DFT results

Compound & Symmetry & System & Functional & Result \\
\hline
tetragonal Rb$_{2}$TaSI$_{5}$ & I4mm, no. 107 & constrained to the Rb$_{2}$TaSBr$_{5}$ lattice & rev-vdW-DF2 & minimum optical phonon frequency ω$_{min}$ at the Γ point (imaginary modes negative) -36.92 cm^-1 \\
orthorhombic bismuthyl nitrate & Pcca, no. 54 & - & HSE06 hybrid DFT & theoretical 1L band gap 4.29 eV \\
rhombohedral Ba$_{2}$SeS & R$\bar{3}$m, no. 166 & europium replacing barium & r2SCAN+rVV10 with HSE06 band edges & ZPL energy for electron capture by the +1 charge state 1.81 eV; lattice relaxation energy for electron capture by the +1 charge state 0.40 eV; average phonon energy ⟨ħω⟩ for electron trapping at a defect of charge +1 20 meV; S (Huang–Rhys, lower bound) for e⁻ capture at q = +1 20.1; configuration-coordinate crossing-point barrier for electron capture by the +1 charge state 1.25 eV; luminescence peak if a centre of charge +1 captures an electron radiatively 1.41 eV \\
tetragonal Fe$_{2}$CoGe & P4/mmm, no. 123 & under biaxial strain of +0.5% in the (100) plane & DFT (PBEsol) & minimum optical phonon frequency ω$_{min}$ at the Γ point (imaginary modes negative) 152.9 cm^-1 \\